DFT results

| Crystal | Method | Remark | n-type Schottky barrier height [eV] | p-type Schottky barrier height [eV] |
|---|---|---|---|---|
| NbRh3(100) [Pm-3m] contact on MgIn2S4(100) [Fd-3m] | r2SCAN+rVV10 with HSE06 band edges | this method failed a lab check: a barrier's change between two metals on one substrate | 0.70 | 2.03 |